Task: estimate the PET-MAD-S 1.6 (machine-learned potential) result for monoclinic Ca1 F1 O1 [C2/m].
Answer: cell volume V 157.5 Å³, number of atoms in the cell 12 and volume per atom 13.13 Å³

Task: estimate the DFT (PBEsol) result for tetragonal F3 Li2 Na1 [I4/mmm].
Answer: cell volume V 118.7 Å³, number of atoms in the cell 12 and volume per atom 9.894 Å³

Q: What does rev-vdW-DF2 give for pyrochroite H₂MnO₂ (remark: not the ground state)?
A: The cell volume V is 44.19 Å³ and the number of atoms in the cell is 5.

Task: estimate the TPSS result for trigonal Ir1 La1 Sr1 [P3m1].
Answer: cell volume V 107.2 Å³, number of formula units Z 1 and volume per atom 35.72 Å³

Task: estimate the r2SCAN meta-GGA result for trigonal In1 S1 Se1 Ta1 [P3m1].
Answer: cell volume V 89.60 Å³ and number of formula units Z 1

Q: What does AM05 give for YNbO4 [P2/c]?
A: The cell volume V (Z = 2) is 145.5 Å³.

Task: estimate the r2SCAN meta-GGA result for orthorhombic Cu3 Pt1 Rh2 [Amm2].
Answer: cell volume V (12 atoms) 156.0 Å³

Q: What does DFT (PBEsol) give for rhombohedral C2 Hf1 Si1 [R3m]?
A: The cell volume V (hexagonal axes, 48 atoms) is 621.4 Å³.